Task: estimate the r²SCAN+U+rVV10 result for MnPaI6 [C2/m].
Answer: formation energy relative to the convex hull 30 meV/atom, mass density 5.41 g/cm3 and heat of formation with spin-orbit effects included -0.974 eV per atom

Task: estimate the r²SCAN+U result for SrFe2(PO4)2·2H2O [C2/m].
Answer: formation energy relative to the convex hull 19 meV/atom and mass density 3.72 g/cm3